Computed values

According to DFT (PBEsol), trigonal TaCa₅Sb₃O₁₅ [P3m1] has a cell volume (Z = 1) of 304.9 Å³.

At the DFT (r2SCAN) level, hexagonal intermetallic ReAl₂ [P6₃/mmc] shows a cell volume of 98.01 Å³ and a number of atoms in the cell of 6.

At the PET-OMat-S+D3(BJ) (machine-learned potential) level, orthorhombic cadmium telluride [Pbca] (remark: doubtful: it relaxed to a cell whose proportions differ from the given one's by over 8%) shows a cell volume (16 atoms) of 541.8 Å³.

According to PET-OMAD-S (machine-learned potential), orthorhombic SbNbO₄ [Cmc2₁] has a cell volume (24 atoms) of 330.3 Å³ and a volume per atom of 13.76 Å³.